Simulation summary

Compound & Symmetry & Method & Result \\
\hline
Ra$_2$CaWO$_6$ & Fm$\bar{3}$m & GGA-PBEsol & unit cell volume 605.0 Å³; number of atoms in the cell 40 \\
NaCl-type argentous fluoride & - & SCAN & unit cell volume (Z = 4) 118.8 Å³ \\
body-centered cubic elemental tantalum & - & EAM (force field) & unit cell volume 36.02 Å³; number of atoms in the cell 2 \\
KHTeO$_3$ & P2$_1$ & r²SCAN & unit cell volume (12 atoms) 200.4 Å³ \\
SrCu$_4$As$_2$ & R$\bar{3}$m & HSE06 & unit cell volume (hexagonal axes) 361.4 Å³; number of atoms in the cell 21; volume per atom 17.21 Å³ \\
PdNiGeSi & Pmn2$_1$ & LDA & unit cell volume 108.5 Å³; number of formula units Z 2 \\
Ta2Si & I4/mcm & GGA-PBEsol & unit cell volume 190.0 Å³; number of formula units Z 4 \\
W$_3$TiC$_4$ & Cmm2 & GGA-PBEsol & unit cell volume (Z = 2) 164.6 Å³; volume per atom 10.29 Å³ \\
UNiGa & P$\bar{6}$2m & GGA-PBEsol & unit cell volume 146.2 Å³; number of atoms in the cell 9; volume per atom 16.24 Å³ \\
B1 lithium fluoride & - & SCAN & unit cell volume (8 atoms) 62.72 Å³ \\
tricopper silicide & Pm$\bar{3}$m & PET-MAD-S 1.6 (machine-learned potential) & unit cell volume (Z = 1) 46.66 Å³ \\
beta1-PdZn & - & GGA-PBE & unit cell volume (Z = 1) 28.92 Å³ \\
Ta2Cr3Al15 & Fmmm & GGA-PBE & unit cell volume (80 atoms) 1212 Å³ \\
AsOFCl2 & P21/c & r2SCAN+D3(BJ) & unit cell volume 445.4 Å³; number of formula units Z 4 \\
ordered Mg$_{0.8}$Zn$_{0.2}$O & R3m & r²SCAN & unit cell volume (hexagonal axes, 30 atoms) 355.7 Å³ \\
Sc2NbGaC & P4/mmm & WC & unit cell volume 82.77 Å³; number of atoms in the cell 5 \\